With HSE06 + SOC, we obtain for holes in defect chalcopyrite CdGa2S4 (I-4) a Seebeck coefficient at 900 K (doping 1e+18 per cm³) of 801 μV/K, a Seebeck coefficient at 900 K (doping 1e+19 per cm³) of 602 μV/K, a Seebeck coefficient at 900 K (doping 1e+20 per cm³) of 404 μV/K and a Seebeck coefficient at 900 K (doping 1e+21 per cm³) of 212 μV/K.

Calculations on the interface between crystalline Zr3NbC4 and a-Al2O3 with r²SCAN (remark: a learned potential made the glass; this method failed its lab check) yield an effective work function of 3.949 eV.

Calculations on a carbon atom occupying an oxygen lattice site complexed with a gallium atom occupying a hafnium lattice site in HfZrO4 (HZO) (Pc) (ordered arrangement of the alloy atoms) with HSE (remark: the host may rearrange around C_O–Ga_Hf(+5); C_O–Ga_Hf(+5) may not be converged) yield a net spin moment (charge +5) of 0 μB.

Calculations on K2Ga2As2O (C2/m) with r²SCAN yield an electron density of states mass of 0.70 m_e, an effective density of conduction states at 300 K of 1.5e+19 per cm³, a distance to the next conduction band of 1.32 eV, a hole mass of 0.57 m_e, a hole density of states mass of 2.7 m_e and an effective density of valence states at 300 K of 1.1e+20 per cm³.